Task: estimate the HSE06 hybrid DFT result for triclinic Cu$_2$ZnSnSe$_3$S (space group P1).
Answer: theoretical smallest direct gap 0.91 eV, theoretical E$_g$ (with SOC) 0.86 eV and theoretical SOC-corrected minimum direct gap 0.86 eV
Experiment gives Cu2ZnSn(S0.25Se0.75)4 (alloy, kesterite, I-4) an optical gap of 1.1 eV (film, solar cell absorber, S/(S+Se) ratio by EDS, external quantum efficiency).